First-principles data

| Formula | Symmetry | Method | Result |
|---|---|---|---|
| alpha-Cu(H2PO2)2 | - | r²SCAN+rVV10 | main component V_zz of the EFG tensor at Cu -14.3 ×10²¹ V/m²; asymmetry parameter of the electric field gradient at Cu 0.05; magnitude of C_Q(Cu) 76.1 MHz; maximum copper nuclear quadrupole resonance (NQR) frequency 38.0 MHz; main component V_zz of the EFG tensor at P -2.05 ×10²¹ V/m²; asymmetry parameter of the electric field gradient at P 0.71 |
| BaIrSn2Ge | I4mm | r2SCAN | main component V_zz of the EFG tensor at Ge -10.8 ×10²¹ V/m²; asymmetry parameter of the electric field gradient at Ge 0.00; magnitude of C_Q(Ge) 51.3 MHz; maximum germanium nuclear quadrupole resonance (NQR) frequency 8.56 MHz |
| YMgFe | Cmcm | r2SCAN | main component V_zz of the EFG tensor at Y 3.08 ×10²¹ V/m²; asymmetry parameter of the electric field gradient at Y 0.91; main component V_zz of the EFG tensor at Mg -0.99 ×10²¹ V/m²; asymmetry parameter of the electric field gradient at Mg 0.31; magnitude of C_Q(Mg) 4.77 MHz; maximum magnesium nuclear quadrupole resonance (NQR) frequency 1.41 MHz |
| YNi2Al3 | P6/mmm | r2SCAN | main component V_zz of the EFG tensor at Al -2.01 ×10²¹ V/m²; asymmetry parameter of the electric field gradient at Al 0.84; magnitude of C_Q(Al) 7.12 MHz; maximum aluminum nuclear quadrupole resonance (NQR) frequency 1.94 MHz |
| La2FeIrSi4 | Amm2 | r2SCAN | main component V_zz of the EFG tensor at Fe -1.89 ×10²¹ V/m² |
| C10H8Br2N2Pb | C2/c | r²SCAN+rVV10 | main component V_zz of the EFG tensor at Br -9.21 ×10²¹ V/m²; asymmetry parameter of the electric field gradient at Br 0.82; magnitude of C_Q(Br) 68.7 MHz; maximum bromine nuclear quadrupole resonance (NQR) frequency 38.0 MHz |
| Ti2NbMo2 | R-3m | r2SCAN | main component V_zz of the EFG tensor at Ti 0.01 ×10²¹ V/m²; main component V_zz of the EFG tensor at Nb 1.52 ×10²¹ V/m²; asymmetry parameter of the electric field gradient at Nb 0.00; magnitude of C_Q(Nb) 11.7 MHz; maximum niobium nuclear quadrupole resonance (NQR) frequency 1.96 MHz; main component V_zz of the EFG tensor at Mo -2.56 ×10²¹ V/m² |
| Y3Mg4Pt4 | Immm | r2SCAN | main component V_zz of the EFG tensor at Mg -0.95 ×10²¹ V/m²; asymmetry parameter of the electric field gradient at Mg 0.29; magnitude of C_Q(Mg) 4.57 MHz; maximum magnesium nuclear quadrupole resonance (NQR) frequency 1.35 MHz |
| CaPdGe | Pnma | r2SCAN | main component V_zz of the EFG tensor at Ca 0.60 ×10²¹ V/m²; asymmetry parameter of the electric field gradient at Ca 0.27; magnitude of C_Q(Ca) 0.594 MHz; maximum calcium nuclear quadrupole resonance (NQR) frequency 0.126 MHz; main component V_zz of the EFG tensor at Pd 6.90 ×10²¹ V/m²; asymmetry parameter of the electric field gradient at Pd 0.32 |
| Ni3RuSi2 | Pmc21 | r2SCAN | main component V_zz of the EFG tensor at Ru -3.13 ×10²¹ V/m²; asymmetry parameter of the electric field gradient at Ru 0.79; magnitude of C_Q(Ru) 34.9 MHz; maximum ruthenium nuclear quadrupole resonance (NQR) frequency 9.54 MHz |
| SrSnIrO6 | P-31c | r2SCAN | main component V_zz of the EFG tensor at Sr -3.16 ×10²¹ V/m²; asymmetry parameter of the electric field gradient at Sr 0.07; magnitude of C_Q(Sr) 23.3 MHz; maximum strontium nuclear quadrupole resonance (NQR) frequency 3.88 MHz; main component V_zz of the EFG tensor at Sn 6.33 ×10²¹ V/m²; asymmetry parameter of the electric field gradient at Sn 0.05 |
| WRhB | Cmcm | r2SCAN | main component V_zz of the EFG tensor at W 12.5 ×10²¹ V/m²; asymmetry parameter of the electric field gradient at W 0.36; main component V_zz of the EFG tensor at Rh -3.48 ×10²¹ V/m²; asymmetry parameter of the electric field gradient at Rh 0.42; main component V_zz of the EFG tensor at B 0.39 ×10²¹ V/m²; asymmetry parameter of the electric field gradient at B 0.60 |
| C12H14N2NiO8 | P-1 | r²SCAN+rVV10 | main component V_zz of the EFG tensor at Ni 4.48 ×10²¹ V/m²; asymmetry parameter of the electric field gradient at Ni 0.42; magnitude of C_Q(Ni) 17.6 MHz; maximum nickel nuclear quadrupole resonance (NQR) frequency 9.03 MHz |
| Fr6ICl5 | C2/m | r²SCAN+rVV10 | main component V_zz of the EFG tensor at I -1.08 ×10²¹ V/m²; asymmetry parameter of the electric field gradient at I 0.10; magnitude of C_Q(I) 18.0 MHz; maximum iodine nuclear quadrupole resonance (NQR) frequency 5.39 MHz |
| Ni3Zn4 | P63/m | r2SCAN | main component V_zz of the EFG tensor at Ni 0.61 ×10²¹ V/m²; asymmetry parameter of the electric field gradient at Ni 0.46; magnitude of C_Q(Ni) 2.39 MHz; maximum nickel nuclear quadrupole resonance (NQR) frequency 1.24 MHz |
| SrAu6In2Al2 | C2/m | r2SCAN | main component V_zz of the EFG tensor at Sr 3.26 ×10²¹ V/m²; asymmetry parameter of the electric field gradient at Sr 0.17; magnitude of C_Q(Sr) 24.0 MHz; maximum strontium nuclear quadrupole resonance (NQR) frequency 4.00 MHz; main component V_zz of the EFG tensor at In 8.26 ×10²¹ V/m²; asymmetry parameter of the electric field gradient at In 0.06 |